{"formula": "β-iron(II) selenide", "sg": "No. 129", "xc": "PBE0", "unit-cell volume [Å³]": 99.68, "number of formula units Z": 2, "volume per atom [Å³]": 24.92}
{"formula": "intermetallic Mg₃RhAg₂", "sg": "No. 123", "xc": "AM05", "unit cell volume (Z = 1) [Å³]": 100.0, "volume per atom [Å³]": 16.67}
{"formula": "intermetallic Y₂Mo₃Sn₄", "sg": "No. 14", "xc": "r2SCAN", "conventional cell volume [Å³]": 382.1, "number of atoms in the cell": 18}
{"formula": "GdSn₂TaV₈O₂₈", "sg": "No. 4", "xc": "r2SCAN", "unit cell volume (80 atoms) [Å³]": 1366}
{"formula": "barium copper selenide Ba₂Cu₂Se₃", "sg": "No. 1", "xc": "r2SCAN", "cell volume V (Z = 2) [Å³]": 415.5, "volume per atom [Å³]": 29.68}
{"formula": "Y24Cu7RuO48", "sg": "P1", "xc": "r²SCAN+U", "unit-cell volume [Å³]": 1037, "number of formula units Z": 1}
{"formula": "intermetallic HfTa₂", "sg": "No. 191", "xc": "r2SCAN", "cell volume [Å³]": 59.19, "number of formula units Z": 1}
{"formula": "SnSeO₅", "sg": "No. 15", "xc": "r2SCAN", "volume of the conventional unit cell [Å³]": 402.5, "number of atoms in the cell": 28, "volume per atom [Å³]": 14.38}
{"formula": "potassium magnesium tin oxide K₂Mg₅SnO₈", "sg": "No. 166", "xc": "r²SCAN+rVV10", "conventional cell volume (hexagonal axes) [Å³]": 1074, "number of formula units Z": 6}
{"formula": "intermetallic Cu₇Ag", "sg": "No. 225", "xc": "r²SCAN+rVV10", "conventional cell volume [Å³]": 386.2, "number of formula units Z": 4, "volume per atom [Å³]": 12.07}
{"formula": "TiSn3C4", "sg": "R3m", "xc": "SCAN+rVV10", "volume of the conventional unit cell (hexagonal axes) [Å³]": 366.7, "number of formula units Z": 3}
{"formula": "copper gold fluoride CuAu₃F₈", "sg": "No. 12", "xc": "HSE06+D3(BJ)", "volume of the conventional unit cell (Z = 2) [Å³]": 352.6, "volume per atom [Å³]": 14.69}
{"formula": "BaNi2SiO6", "sg": "R-3m", "xc": "r²SCAN+U", "unit cell volume (hexagonal axes, Z = 12) [Å³]": 1513}
{"formula": "CaCdO2", "sg": "P4/mmm", "xc": "r2SCAN", "conventional cell volume (Z = 1) [Å³]": 58.01}
{"formula": "intermetallic V₄NiPd", "sg": "No. 10", "xc": "SevenNet-0 (machine-learned potential)", "unit cell volume [Å³]": 81.15, "number of atoms in the cell": 6}
{"formula": "BaCo₂AsP", "sg": "No. 107", "xc": "r2SCAN", "unit-cell volume [Å³]": 187.3, "number of atoms in the cell": 10}